Q: What does r²SCAN give for CuIrMg₃ (Cmcm, no. 63)?
A: The orbital-resolved DOS at E_F for Ir 5d (eV⁻¹ per Ir atom) is 0.47 and the orbital-resolved DOS at E_F for Cu 3d (eV⁻¹ per Cu atom) is 0.086.

Q: What does r²SCAN give for Mn₄Ti₅Mg (P4/mmm, no. 123)?
A: The orbital-resolved DOS at E_F for Ti 3d (eV⁻¹ per Ti atom) is 0.47 and the orbital-resolved DOS at E_F for Mn 3d (eV⁻¹ per Mn atom) is 0.55.